Simulation summary

r²SCAN gives SiS2 in C2221 a volume of the conventional unit cell of 576.4 Å³ and a number of atoms in the cell of 24. MACE-MPA-0+D3(BJ) (machine-learned potential) predicts that Zr2GeSiO8 in #82 has a volume of the conventional unit cell of 249.7 Å³ and a number of formula units Z of 2. r2SCAN+rVV10 gives Sn2La in #63 a volume of the conventional unit cell of 356.3 Å³ and a number of atoms in the cell of 12. PBE+D3(BJ) predicts that Al2AsPO8 in #16 has a volume of the conventional unit cell (12 atoms) of 175.6 Å³ and a volume per atom of 14.63 Å³. r²SCAN gives HfIn2Y6N9 in #162 a volume of the conventional unit cell (18 atoms) of 248.4 Å³. PBEsol predicts that Al2Ga4N3P3 in #21 has a volume of the conventional unit cell of 364.3 Å³ and a number of atoms in the cell of 24. PBE predicts that 1T-TiS2 in P-3m1 has a volume of the conventional unit cell of 66.63 Å³ and a number of formula units Z of 1. r2SCAN+rVV10 gives Si3As2S3 in #1 a volume of the conventional unit cell of 1506 Å³ and a number of atoms in the cell of 64.